crystal & space group & functional & remark & result \\
\hline
AuCuF6 & R-3 & HISS & - & cell volume V (hexagonal axes) 368.6 Å³; number of atoms in the cell 24; volume per atom 15.36 Å³ \\
NaCd2GaO4 & I-42m & MACE-MPA-0 (machine-learned potential) & - & volume of the conventional unit cell 244.4 Å³; number of atoms in the cell 16 \\
potassium hydrogen carbonate & P-1 & DFT (PBEsol) & - & conventional cell volume 150.9 Å³; number of atoms in the cell 12 \\
Sc4CuPd3 & P4/mmm & DFT (PBEsol) & - & unit-cell volume 137.5 Å³; number of atoms in the cell 8 \\
LuCd2NbO6 & R3 & r2SCANh & - & unit cell volume (hexagonal axes, Z = 3) 391.8 Å³ \\
ordered Cs0.5Rb0.5H2N & Pm & DFT-LDA & - & volume of the unit cell 119.3 Å³; number of atoms in the cell 8 \\
TaWCN & Pmm2 & rVV10 & - & unit-cell volume 88.03 Å³; number of atoms in the cell 8 \\
NaB3S & P4/mbm & DFT (PBE) & - & volume of the conventional unit cell (20 atoms) 269.8 Å³ \\
Au2Ag8InSb & C2/m & DFT (PBEsol) & - & unit cell volume 424.2 Å³; number of atoms in the cell 24; volume per atom 17.67 Å³ \\
Sr3NiZn2Sb4 & P-1 & r2SCAN meta-GGA & - & cell volume (Z = 8) 2252 Å³ \\
MgMn2Au3 & P4/mmm & r2SCAN meta-GGA & not the ground state & conventional cell volume 101.2 Å³; number of formula units Z 1; volume per atom 16.87 Å³ \\
TiPtIn & P63/mmc & MACE-MPA-0 (machine-learned potential) & - & cell volume V 104.6 Å³; number of atoms in the cell 6 \\
Ta2V3Ge & Cmcm & r2SCAN meta-GGA & - & cell volume V (24 atoms) 358.3 Å³ \\
Si3Ge5 & P-43m & GFN1-xTB (tight binding) & - & volume of the conventional unit cell 187.4 Å³; number of formula units Z 1 \\
Ta2Nb2CN & P-3m1 & HSE06 hybrid DFT & - & unit cell volume 81.45 Å³; number of atoms in the cell 6 \\
Ba2FeCrO5 & Ima2 & r2SCAN+U & - & volume of the unit cell (Z = 8) 1124 Å³ \\